Calculated properties

Task: estimate the r²SCAN result for HfSnO4 [Pmmm].
Answer: volumetric mass density 8.10 g/cm³, formation energy ΔE_cp relative to the most competing phases 25 meV atom⁻¹ and crystal binding energy relative to isolated atoms 6.31 eV per atom

Task: estimate the r2SCAN+U result for NiSiO4 [C2/m].
Answer: volumetric mass density 3.39 g/cm³ and formation energy ΔE_cp relative to the most competing phases 14 meV atom⁻¹

Task: estimate the r²SCAN result for Cs3Ni2Se4 [P2_1/m].
Answer: volumetric mass density 4.56 g/cm³, formation energy ΔE_cp relative to the most competing phases 32 meV atom⁻¹ and crystal binding energy relative to isolated atoms 3.27 eV per atom

Task: estimate the r2SCAN+U result for Ti19V4O48 [C2/m].
Answer: volumetric mass density 4.18 g/cm³ and formation energy ΔE_cp relative to the most competing phases 34 meV atom⁻¹

Task: estimate the r²SCAN result for W2RhZn [P4/mmm].
Answer: volumetric mass density 15.07 g/cm³, formation energy ΔE_cp relative to the most competing phases 56 meV atom⁻¹, crystal binding energy relative to isolated atoms 5.90 eV per atom and electronic DOS g(E_F) 0.41 per eV per atom

Q: What does r²SCAN give for Ti2W2CN3 [Pmm2]?
A: The volumetric mass density is 10.61 g/cm³, the mean nearest-neighbour distance is 2.151 angstrom, the a-axis lattice constant is 2.784 angstrom, the b is 2.892 angstrom, the length of lattice vector c is 10.06 angstrom and the ⟨d⟩ from the Ti site to its 6 NNs is 2.193 angstrom.

Q: What does r²SCAN give for yttrium sesquichloride [C2/m]?
A: The volumetric mass density is 3.58 g/cm³, the formation energy ΔE_cp relative to the most competing phases is -56 meV atom⁻¹ and the crystal binding energy relative to isolated atoms is 4.60 eV per atom.

Task: estimate the r2SCAN+rVV10 result for glassy Si–Al–O (25.5 at.% Si, 9.4 at.% Al and 65.1 at.% O) (remark: a learned potential made the glass).
Answer: gravimetric density 2.392 g/cm³, elastic modulus (E) 75.874 GPa, ⟨CN_cation⟩ 4.023, average bond length d_avg 1.658 angstrom and formation energy per atom (E_form) -2.997 eV per atom

Q: What does r²SCAN give for Be6B2S [Immm]?
A: The volumetric mass density is 2.19 g/cm³, the formation energy ΔE_cp relative to the most competing phases is 164 meV atom⁻¹, the crystal binding energy relative to isolated atoms is 4.38 eV per atom and the electronic DOS g(E_F) is 0.03 per eV per atom.

Q: What does r²SCAN give for ZnAl2Si2 [Pmm2]?
A: The volumetric mass density is 3.36 g/cm³, the formation energy ΔE_cp relative to the most competing phases is 33 meV atom⁻¹, the crystal binding energy relative to isolated atoms is 3.57 eV per atom and the electronic DOS g(E_F) is 0.20 per eV per atom.

Q: What does r2SCAN+rVV10 give for Ta8Nb8InSe7 [P4mm]?
A: The volumetric mass density is 10.63 g/cm³, the formation energy ΔE_cp relative to the most competing phases is 18 meV atom⁻¹, the crystal binding energy relative to isolated atoms is 6.47 eV per atom and the electronic DOS g(E_F) is 0.46 per eV per atom.

Q: What does r2SCAN+rVV10 give for Al2Sn2O5 [Ccc2]?
A: The volumetric mass density is 4.22 g/cm³, the formation energy ΔE_cp relative to the most competing phases is 130 meV atom⁻¹ and the crystal binding energy relative to isolated atoms is 5.58 eV per atom.

Q: What does r²SCAN give for amorphous Fe52Co28Zr20 (remark: a learned potential made the glass; some cells are partly ordered)?
A: The specific mass is 7.71 g/cm³.

Task: estimate the r2SCAN+rVV10 result for Sr3PbO4 [Amm2].
Answer: volumetric mass density 6.455 g/cm³, mean nearest-neighbour distance 2.452 angstrom, a-axis lattice constant 5.121 angstrom, b 7.377 angstrom, length of lattice vector c 7.274 angstrom and mean nearest-neighbour (NN) distance of lead for a coordination number of 4 2.417 angstrom

Task: estimate the r2SCAN+rVV10 result for glassy Hf–Al–Si–O–N (16.6 at.% Hf, 15.8 at.% Al, 8.1 at.% Si, 32.8 at.% O and 26.8 at.% N) (remark: a learned potential made the glass).
Answer: gravimetric density 6.404 g/cm³, elastic modulus (E) 171.580 GPa, ⟨CN_cation⟩ 5.008, average bond length d_avg 1.969 angstrom and formation energy per atom (E_form) -2.456 eV per atom

Q: What does r²SCAN give for MgAuO2 [Cmmm]?
A: The volumetric mass density is 8.79 g/cm³, the formation energy ΔE_cp relative to the most competing phases is 68 meV atom⁻¹, the crystal binding energy relative to isolated atoms is 4.19 eV per atom and the electronic DOS g(E_F) is 0.12 per eV per atom.

Q: What does r²SCAN give for BaRuO4 [I4_1/amd]?
A: The volumetric mass density is 4.89 g/cm³, the formation energy ΔE_cp relative to the most competing phases is 57 meV atom⁻¹ and the crystal binding energy relative to isolated atoms is 5.04 eV per atom.

Task: estimate the r2SCAN+rVV10 result for amorphous Zn43In33Ga24 oxide (remark: a learned potential made the glass).
Answer: specific mass 6.01 g/cm³

Q: What does r²SCAN give for NaAuO2 [C2/m]?
A: The volumetric mass density is 7.84 g/cm³, the formation energy ΔE_cp relative to the most competing phases is 9 meV atom⁻¹ and the crystal binding energy relative to isolated atoms is 3.44 eV per atom.

Q: What does r²SCAN give for NaCaMgZrCo3Si3 [P4/nmm]?
A: The volumetric mass density is 4.04 g/cm³, the formation energy ΔE_cp relative to the most competing phases is 36 meV atom⁻¹, the crystal binding energy relative to isolated atoms is 4.37 eV per atom and the electronic DOS g(E_F) is 0.51 per eV per atom.

Q: What does HSE06 give for LaAgSeS [P3m1]?
A: The volumetric mass density is 5.407 g/cm³, the mean nearest-neighbour distance is 2.699 angstrom, the a-axis lattice constant is 4.335 angstrom, the length of lattice vector c is 20.25 angstrom and the ⟨d⟩ from the La site to its 6 NNs is 2.953 angstrom.

Q: What does r2SCAN+U give for Al2CrMoO6 [P-3m1]?
A: The volumetric mass density is 4.94 g/cm³ and the formation energy ΔE_cp relative to the most competing phases is 27 meV atom⁻¹.

Q: What does r²SCAN give for amorphous Cu64La23Mg13 (remark: a learned potential made the glass)?
A: The specific mass is 6.70 g/cm³.

Task: estimate the r²SCAN result for Ag5F2 [C2/m] (remark: elastically unstable).
Answer: volumetric mass density 8.76 g/cm³

Q: What does r2SCAN+rVV10 give for Rb2PO3 [C2/m]?
A: The volumetric mass density is 3.54 g/cm³, the formation energy ΔE_cp relative to the most competing phases is 43 meV atom⁻¹ and the crystal binding energy relative to isolated atoms is 4.60 eV per atom.

Task: estimate the r2SCAN+rVV10 result for HgSbP [P3m1].
Answer: volumetric mass density 8.15 g/cm³, formation energy ΔE_cp relative to the most competing phases 124 meV atom⁻¹, crystal binding energy relative to isolated atoms 2.23 eV per atom and electronic DOS g(E_F) 0.27 per eV per atom

Measurements on Bi (R-3m) find a cohesive energy of 2.15 eV per atom (0 K). Measurements on Bi (rhombohedral, R-3m) find a density of 9.8 g/cm³ (298 K).
Q: What does r2SCAN+rVV10 give for simple cubic bismuth?
A: The volumetric mass density is 10.24 g/cm³, the formation energy ΔE_cp relative to the most competing phases is 54 meV atom⁻¹, the crystal binding energy relative to isolated atoms is 2.47 eV per atom and the electronic DOS g(E_F) is 0.53 per eV per atom.

Task: estimate the r²SCAN result for KBiTc2O6 [R3].
Answer: volumetric mass density 7.13 g/cm³, formation energy ΔE_cp relative to the most competing phases 17 meV atom⁻¹ and crystal binding energy relative to isolated atoms 4.88 eV per atom

Task: estimate the r²SCAN result for CsBaBi2 [P4/mmm].
Answer: volumetric mass density 6.26 g/cm³, formation energy ΔE_cp relative to the most competing phases 22 meV atom⁻¹, crystal binding energy relative to isolated atoms 2.61 eV per atom and electronic DOS g(E_F) 0.46 per eV per atom

Q: What does r²SCAN give for Gd2MgO4 [Pbam]?
A: The volumetric mass density is 7.45 g/cm³, the formation energy ΔE_cp relative to the most competing phases is 136 meV atom⁻¹ and the crystal binding energy relative to isolated atoms is 6.39 eV per atom.

Q: What does r²SCAN give for glassy W5IrB4 (remark: a learned potential made the glass)?
A: The specific mass is 15.9 g/cm³.

Q: What does r²SCAN give for Ba2Ca2MgSi2N6 [C2/c]?
A: The volumetric mass density is 4.33 g/cm³ and the crystal binding energy relative to isolated atoms is 4.91 eV per atom.